DFT results

formula  space group  case  functional  remark  result
monoclinic Ga2Sr3Zn4  C2/m  -  r²SCAN  -  E_form -0.36 eV atom⁻¹
MnPdAsO6  C2/c  -  r2SCAN+U  -  average phonon frequency ⟨ω⟩ 418 cm-1; Debye temp. (from avg. phonon frequency) 802 K; widest gap in the phonon density of states 24 cm-1; zero-point energy (ZPE) 77.8 meV/atom; specific heat capacity at constant volume c_V (T = 298 K) 0.478 kJ/(kg K)
rhombohedral Co3Ge2Zn2(01-12) surface  R-3m  -  r²SCAN  -  vacuum work function 4.59 eV
triclinic AuHf13O42Zn14  P1  compare: mixture  RPBE  -  volume calculated with the RPBE functional 12.41 Å3/atom; ΔE_f (RPBE) -2.258 eV atom⁻¹; maximum local magnetic moment (RPBE) 0.32 μB
trigonal Al7Co8(11-20) surface  P-3m1  -  RPBE  -  ΔE_H (RPBE) -0.64 eV; ΔE_N (RPBE) -0.46 eV; RPBE adsorption energy difference E_ads(H) − E_ads(N) -0.18 eV
LaAgOSe  P4/nmm  neutral He interstitial, 32-atom cell  r²SCAN  -  calculated largest energy gap near the Fermi level 1.784 eV; calculated occupied-unoccupied gap 1.784 eV
C2/m NbAs2(001)/Pnma SnS(100)  -  -  r2SCAN+rVV10 with HSE06 band edges  this method failed a lab check: a barrier's change between two metals on one substrate  Schottky barrier height for holes 1.22 eV
tetragonal IrOTi3  I4/mcm  -  r²SCAN  has imaginary modes  most negative phonon frequency -29 cm-1; maximum phonon frequency 572 cm-1